Crystal & Space group & System & Functional & Remark & Result & experiment \\
\hline
I$_4$Li$_2$Mg & Cmmm & using the Li$_2$CdI$_4$ cell parameters & r2SCAN+D3(BJ) & - & lowest zone-centre optic mode frequency (negative when imaginary) 50.96 cm^-1; mean clamped-ion dielectric constant 3.821; static refractive index n(0) averaged over directions 1.955 & - \\
Co2Fe & C2/c & +1.2% uniaxial strain along [010] & EAM (force field) & - & lowest zone-centre optic mode frequency (negative when imaginary) 119.2 cm^-1 & - \\
Ta2Se & P4/nmm & +3% biaxial strain in the (001) plane, other dimensions held & r2SCAN+D3(BJ) & - & lowest zone-centre optic mode frequency (negative when imaginary) 40.76 cm^-1 & - \\
NbPt$_2$ & Fd$\bar{3}$m & - & GGA-PBEsol & - & lowest zone-centre optic mode frequency (negative when imaginary) -67.96 cm^-1 & - \\
FeMn$_5$ & P$\bar{6}$2m & under +1.12% shear between [11$\bar{2}$0] and [1$\bar{1}$00] & PET-OMat-S (machine-learned potential) & - & lowest zone-centre optic mode frequency (negative when imaginary) 155.9 cm^-1 & - \\
BaAu2Si & Pmmn & - & HSE & - & lowest zone-centre optic mode frequency (negative when imaginary) 16.01 cm^-1 & - \\
PdRuTi$_4$ & P4/mmm & - & HSE03 & - & lowest zone-centre optic mode frequency (negative when imaginary) 104.7 cm^-1 & - \\
Mn2OSe & I-42d & - & HSE & not the ground state & lowest zone-centre optic mode frequency (negative when imaginary) 75.61 cm^-1 & - \\
AgSnGaF6 & P3 & +1.5% biaxial strain in the (0001) plane & r²SCAN & - & lowest zone-centre optic mode frequency (negative when imaginary) 70.57 cm^-1; mean clamped-ion dielectric constant 2.956; static refractive index n(0) averaged over directions 1.719; extraordinary minus ordinary refractive index -0.090 & - \\
wurtzite InSb & P63mc & -3% biaxial strain in the (0001) plane & r²SCAN & - & lowest zone-centre optic mode frequency (negative when imaginary) 29.35 cm^-1; mean phonon thermal conductivity κ$_{ph}$ at a temperature of 300 K 12.57 W/(m K); basal-plane (⊥ c) lattice thermal conductivity at room temperature 11.97 W/(m K); c-axis κ$_{lat}$ at room temperature 13.77 W/(m K); lattice thermal conductivity (κ$_{xx}$ + κ$_{yy}$ + κ$_{zz}$)/3 at room temperature with one isotope per element 12.63 W/(m K) & unstrained InSb (F-43m): thermal conductivity = 15.5 W/(m K); unstrained InSb (sphalerite, F-43m): thermal conductivity = 16 W/(m K) (300 K); unstrained InSb (zincblende, F-43m): thermal conductivity = 18 W/(m K) (298 K) \\
CdZn4S3Te2 & R3m & at 2 GPa & MACE-MPA-0 (machine-learned potential) & - & lowest zone-centre optic mode frequency (negative when imaginary) 23.97 cm^-1 & - \\
Mn3Pb & Pm-3m & - & r²SCAN & not the ground state; doubtful & lowest zone-centre optic mode frequency (negative when imaginary) 107.0 cm^-1 & - \\
B$_2$NSb & R3m & - & r²SCAN & - & lowest zone-centre optic mode frequency (negative when imaginary) -245.3 cm^-1 & - \\
Rn & P6$_3$/mmc & under 3 GPa & optB86b-vdW & - & lowest zone-centre optic mode frequency (negative when imaginary) 30.69 cm^-1 & - \\
tetragonal perovskite HfO$_3$Sr & - & +1% (001) biaxial strain & GGA-PBEsol & - & lowest zone-centre optic mode frequency (negative when imaginary) -93.23 cm^-1; mean clamped-ion dielectric constant 4.476; static refractive index n(0) averaged over directions 2.116; extraordinary minus ordinary refractive index 0.034 & - \\
AsCaCdH & P6$_3$mc & +1% [11$\bar{2}$0] uniaxial strain & r²SCAN & - & lowest zone-centre optic mode frequency (negative when imaginary) 59.60 cm^-1; mean clamped-ion dielectric constant 8.183; static refractive index n(0) averaged over directions 2.861 & - \\